| Crystal | Symmetry | Case | Functional | Remark | Result |
|---|---|---|---|---|---|
| Th2NSbO | P3m1 | - | DFT-PBEsol | - | lowest optical phonon at the zone centre (negative if imaginary) 89.71 cm⁻¹ |
| Ca2La2CuTi3O12 | P4/mmm | - | DFT (r2SCAN) | - | energy above hull 62 meV/atom; cohesive energy 6.41 eV/atom; density 5.10 g/cm³ |
| rhombohedral AlBa2PPt6 | R-3m, no. 166 | - | DFT-PBEsol | - | density of states within about 0.4 eV of the Fermi level 0.380 states/eV per atom |
| tetragonal InGaSb2(112) [zincblende (110)]/B3 AlSb(110) interface | - | - | hybrid DFT (HSE06) | not checked against measurements | valence offset (film less substrate) 0.55 eV; conduction offset (film less substrate) -0.89 eV |
| monoclinic AlGe4Ni2Sc4 | C2/m, no. 12 | - | DFT (r2SCAN) | - | colour CIELAB (L*) 76; colour CIELAB (a*) -1; colour CIELAB (b*) 3; colour CIELAB (C*) 3 |
| triclinic C8H7NdO9(010) slab | P-1, no. 2 | Nd termination above HO3, from the bulk band edges | r²SCAN+rVV10 | 4f levels left out | surface ionization energy 6.04 eV |
| trigonal Ba6Na2Nb2O17P2 | P-3m1, no. 164 | - | DFT (r2SCAN) | has imaginary modes; without LO-TO splitting | highest zone-center phonon frequency 1103 cm-1 |
| 62.3HfO2–22.7Y2O3–7.1Al2O3–7.8TiO2 glass (mol%) | - | - | r²SCAN+rVV10 | a learned potential made the glass | density 7.14 g/cm³ |
| orthorhombic Ba4FeIr2O10 | Cmc21, no. 36 | - | r²SCAN+U | - | electrons per atom (filled shells, Ba 5p) 5.9; band centre from the Fermi level (filled shells, Ba 5p) -11.86 eV; electrons per atom (filled shells, Fe 3d) 5.7; band centre from the Fermi level (filled shells, Fe 3d) -5.82 eV; electrons per atom (filled shells, Ir 5d) 6.5; band centre from the Fermi level (filled shells, Ir 5d) -4.22 eV |
| orthorhombic AgCaSeTe2Y | Cmcm, no. 63 | - | r²SCAN+rVV10 | - | hole mass (along c) 0.41 m_e; hole mass (along b) 0.70 m_e; hole mass (along a) 0.80 m_e |
| tetragonal Ag4Mo | I4/mmm, no. 139 | - | PBEsol+DMFT | - | largest lasting moment of a d shell in the paramagnet 0.278 μB; largest instantaneous moment of a d shell 1.856 μB; mass enhancement of the quasiparticles 1.147 |
| rhombohedral As2Ga7P2Sb3 | R3m, no. 160 | - | DFT-PBEsol | - | lowest optical phonon at the zone centre (negative if imaginary) 29.87 cm⁻¹ |
| monoclinic Au6InZr2 | C2/m, no. 12 | - | DFT (r2SCAN) | - | bulk modulus 144 GPa |
| CuAu-ordered Ga2AsP | P-4m2 | Ga vacancy | r²SCAN with HSE06 band edges | - | zero phonon line (hole capture at charge -3) 1.15 eV; relaxation energy (hole capture at charge -3) 0.17 eV; mean phonon energy (hole capture at charge -3) 24 meV; lower bound on the Huang Rhys factor (hole capture at charge -3) 7.1; classical barrier to nonradiative capture (hole capture at charge -3) 1.44 eV; emission peak if radiative (hole capture at charge -3) 0.98 eV |
| tetragonal Ba4Hf3O12Ti(201) slab | P4/mmm, no. 123 | - | DFT (r2SCAN) | may be polar | surface energy 1.41 J/m2 |
| tetragonal scheelite bismuth orthovanadate | - | substitutional chlorine impurity at the oxygen site | r²SCAN with HSE06 band edges | - | zero phonon line (hole capture at charge 0) 2.23 eV; relaxation energy (hole capture at charge 0) 0.80 eV; mean phonon energy (hole capture at charge 0) 71 meV; lower bound on the Huang Rhys factor (hole capture at charge 0) 11.2; classical barrier to nonradiative capture (hole capture at charge 0) 0.64 eV; emission peak if radiative (hole capture at charge 0) 1.43 eV |
| Fe2Ni9As | P4/mmm | at 5 GPa | MACE-MPA-0 (machine-learned potential) | - | volume 11.1 Å³/atom |
| low quartz (silicon dioxide) | - | complex of a substitutional arsenic impurity at the silicon site and the fluorine interstitial | hybrid DFT (HSE06) | - | metastable transition level above valence band (0/-1) 5.69 eV; metastable transition level below conduction band (0/-1) 2.09 eV |
| Ta5VSn2 | P-4m2 | - | DFT (r2SCAN) | - | density 13.7 g/cm³ |
| hexagonal gallium(II) telluride | P63/mmc, no. 194 | substitutional iodine impurity at the tellurium site | r²SCAN+rVV10 with HSE06 band edges | further charges may be stable | zero phonon line (hole capture at charge -1) 0.59 eV; relaxation energy (hole capture at charge -1) 0.44 eV; mean phonon energy (hole capture at charge -1) 12 meV; lower bound on the Huang Rhys factor (hole capture at charge -1) 35.1; classical barrier to nonradiative capture (hole capture at charge -1) 0.01 eV |
| Sr4Al6O12Se | I-43m | - | DFT (r2SCAN) | - | largest longitudinal e 0.60 C/m²; largest longitudinal d 7.0 pC/N; largest shear d 12.1 pC/N; size of hydrostatic d 0.0 pC/N; largest longitudinal g 80.9 mV m/N; largest thickness coupling k2 3.0 % |
| tetragonal AsRh2SiSr | I4mm, no. 107 | - | DFT (r2SCAN) | - | phonon-limited resistivity at 300 K 49.5 μΩ cm |
| La3ScO6 | Cmc21 | - | DFT (r2SCAN) | - | electron Frohlich coupling 3.07; electron polaron binding 198 meV; hole Frohlich coupling 5.56; mean longitudinal polar phonon 62 meV |
| cubic SnTa | F-43m, no. 216 | - | DFT (r2SCAN) | - | formation energy 1.58 eV/atom |